Computed values

Q: What does r2SCAN meta-GGA give for a (113)-oriented surface of tetragonal ordered In₀.₅Al₀.₅P (P4̄m2, tetragonal)?
A: The specific surface energy is 1.02 J m-2.

Q: What does rVV10 give for a 2D slab of monoclinic TaHfTiSe₆ (Cm, monoclinic) (layer number N = 1)?
A: The cleaving energy is 0.44 J m-2.

Q: What does HSE06 hybrid DFT give for rhombohedral Zr₃KF₁₃ (R3̄m, rhombohedral)?
A: The computed min. direct gap is 7.78 eV.

Task: estimate the HSE12s result for TaNbS4 (P-3m1) (+2% biaxial strain in the (0001) plane, other dimensions held).
Answer: density of states within about 0.4 eV of the Fermi energy 0.616 states/eV per atom